DFT results

[r2SCAN+rVV10] Ni₂CrTe₃ (space group P2₁/m): out-of-plane distance between a layer's outermost nuclei = 3.66 Å, stacking period per layer in the parent crystal = 6.64 Å, shortest interlayer contact = 3.83 Å
[r2SCAN+rVV10] NiV₂S₆ (space group C2/m): out-of-plane distance between a layer's outermost nuclei = 3.42 Å, stacking period per layer in the parent crystal = 5.79 Å, shortest interlayer contact = 3.34 Å
[r2SCAN+rVV10] BaSrPdAl (space group R3m): out-of-plane distance between a layer's outermost nuclei = 4.17 Å, layer strain upon isolation from the bulk = 2.0 %, stacking period per layer in the parent crystal = 8.54 Å, shortest interlayer contact = 4.80 Å
[r2SCAN+rVV10] Sr(ClO4)2·4H2O (space group P-1): out-of-plane distance between a layer's outermost nuclei = 8.97 Å, stacking period per layer in the parent crystal = 9.72 Å, shortest interlayer contact = 1.78 Å
[r2SCAN+rVV10] Nb₂SeS₃ (space group R3̄m): out-of-plane distance between a layer's outermost nuclei = 3.42 Å, layer strain upon isolation from the bulk = 0.2 %, stacking period per layer in the parent crystal = 6.21 Å, shortest interlayer contact = 3.57 Å
[r2SCAN+rVV10] BaScP (space group P4/nmm): out-of-plane distance between a layer's outermost nuclei = 6.21 Å, layer strain upon isolation from the bulk = -0.7 %, stacking period per layer in the parent crystal = 10.32 Å, shortest interlayer contact = 4.99 Å